Simulation summary

| Compound | Space group | Functional | Mean hole mass in HSE06 [mₑ] |
|---|---|---|---|
| BeBON | P-6m2 | HSE06 with spin-orbit coupling where it matters, averaged at 300 K, over all directions | 1.01 |
| In2BrCl | Pmc21 | HSE06 with spin-orbit coupling where it matters, averaged at 300 K | 0.55 |